DFT results

When ZnFeCa2N [P4/mmm] is calculated with r2SCAN, the interband ε2 at 0.5 eV is 39, the interband ε2 at 0.75 eV is 20, the interband ε2 at 1 eV is 14, the interband ε2 at 1.25 eV is 12, the interband ε2 at 1.5 eV is 11 and the interband ε2 at 2 eV is 12.